Calculated properties

Compound; Space group; Case; Method; Remark; Result
AlAs2In5P4; P3m1; +0.8% biaxial strain in the (0001) plane; r²SCAN; -; computed E_g 0.9 eV
Cl2Fe2O; Fddd; -; r2SCAN+U; -; "average Bader charge of Fe 1.40 e; average Bader charge of O -1.36 e; average Bader charge of Cl -0.72 e"
C12H24MgO2; P-1; (001) surface, ending in H over H2C, from the bulk band edges; HSE06; -; surface electron affinity χ -0.2 eV
Cs2LiGdI6; Fm-3m; -; r2SCAN+rVV10; -; θ_CW -1.3 K
IrLa3Pd; C2/m; -; r²SCAN; -; "wavelength of the dip in reflectivity 460 nm; reflectance at the dip 39 %"
CaAlH5; P21/c; -; r²SCAN; -; enthalpy of formation -0.4 eV/atom
Sn3GeO8; R-3; -; PBEsol; -; computed minimum direct band gap 0.937 eV
S6Sr2TiU; C2/m; -; r²SCAN; -; computed energy gap for the semiconducting spin direction 1.74 eV
AgF5Zn2; Cmcm; -; r²SCAN; -; "elastic shear modulus 21.0 GPa; Young modulus 57.6 GPa; Poisson's ratio (μ) 0.37; calculated density 5.38 g/cm3; bulk modulus (K) 67.0 GPa; universal elastic anisotropy index 0.84"
Y2Ni2Cu3; C2/m; -; r²SCAN; -; "V_zz at the Y nucleus 5.54 ×10²¹ V/m²; Y quadrupolar asymmetry parameter η_Q 0.40; V_zz at the Ni nucleus -2.96 ×10²¹ V/m²; Ni quadrupolar asymmetry parameter η_Q 0.64; Ni quadrupolar coupling constant C_Q (absolute value) 11.6 MHz; highest nuclear quadrupole resonance frequency of nickel 6.17 MHz"
At3Ba6PS2; C2/m; -; r2SCAN+rVV10; -; "V_zz at the P nucleus 0.90 ×10²¹ V/m²; P quadrupolar asymmetry parameter η_Q 0.00; V_zz at the S nucleus 0.68 ×10²¹ V/m²; S quadrupolar asymmetry parameter η_Q 0.00; S quadrupolar coupling constant C_Q (absolute value) 1.14 MHz; highest nuclear quadrupole resonance frequency of sulfur 0.569 MHz"
Ba2BN2F; Pnma; N on B's site; r2SCAN with HSE06 band edges; further charges may be stable; "E(2+/0) - E_VBM 1.45 eV; E_CBM - E(2+/0) 2.24 eV; E(0/−) - E_VBM 3.08 eV; E_CBM - E(0/−) 0.61 eV; E(−/2−) - E_VBM 3.36 eV; E_CBM - E(−/2−) 0.33 eV"